We ran the RPA on a reaction (on r²SCAN's orbitals) on Sc2Ni2Sn (space group Cmmm, No. 65) (reaction: uptake_H2) and found that its −ΔE_RPA for H2 uptake is 1.60 eV per molecule.